formula & space group & method & result \\
\hline
SrSb3 & C2/m & r2SCAN+D3(BJ) & unit cell volume 532.6 Å³; number of formula units Z 4 \\
BaY2PdO5 & P4/mbm, no. 127 & HSE & unit cell volume 247.5 Å³; number of formula units Z 2 \\
epsilon-ZrH2 & I4/mmm & GGA-PBE & unit cell volume (6 atoms) 55.14 Å³ \\
Ta4GeSn3 & Cmmm, no. 65 & HSE & unit cell volume 303.6 Å³; number of formula units Z 2 \\
MgCuAl & Imma & SevenNet-0 (machine-learned potential) & unit cell volume (Z = 4) 192.1 Å³ \\
Zr5InPb3 & P63/mcm & r²SCAN & unit cell volume (18 atoms) 412.9 Å³ \\
PbAsO3 & Fm-3m, no. 225 & MACE-MPA-0 (machine-learned potential) & unit cell volume 528.5 Å³; number of formula units Z 8; volume per atom 13.21 Å³ \\
copper thiophosphate (Cu3PS4) & Pmn21, no. 31 & HSE06+D3 & unit cell volume 268.2 Å³; number of atoms in the cell 16 \\